Calculated properties

Q: What does PBEsol give for cubic Pt₂K₂B in Fd3̄m, No. 227?
A: The magnetic moment is 0.00 μ_B/atom.

Q: What does r2SCAN+U give for Cs4Mn3Br12 in R-3m (remark: the magnetic order is undecided)?
A: The magnetic moment is 0.68 μ_B/atom.

Q: What does r2SCAN give for tetragonal MgLaSi in P4/nmm, No. 129?
A: The magnetic moment is 0.27 μ_B/atom.

Task: estimate the r2SCAN+rVV10 result for BaP3 in P21/c.
Answer: magnetic moment 0.00 μ_B/atom

Q: What does r2SCAN give for hexagonal YSiB in P6₃/mmc, No. 194?
A: The magnetic moment is 0.00 μ_B/atom.

Q: What does r2SCAN+rVV10 give for Sc2B2C in R-3m?
A: The magnetic moment is 0.00 μ_B/atom.

Q: What does r2SCAN+rVV10 give for Cs3Cu5O4 in C2/m?
A: The magnetic moment is 0.00 μ_B/atom.

Q: What does r2SCAN give for orthorhombic CoLiSeCl in I2₁2₁2₁, No. 24?
A: The magnetic moment is 0.00 μ_B/atom.

Q: What does r2SCAN+rVV10 give for Be2(BO3)(ClO2) in C2?
A: The magnetic moment is 0.00 μ_B/atom.

Task: estimate the r2SCAN result for hexagonal Ru₉Lu₃Si₂B₄ in P6/mmm, No. 191.
Answer: magnetic moment 0.00 μ_B/atom

Task: estimate the r2SCAN+rVV10 result for tetragonal Mn₄SrCs₂As₄ in I4/mmm, No. 139.
Answer: magnetic moment 0.00 μ_B/atom

Q: What does r2SCAN+rVV10 give for orthorhombic In₄Cu₃Sr₈N₅ in Immm, No. 71?
A: The magnetic moment is 0.00 μ_B/atom.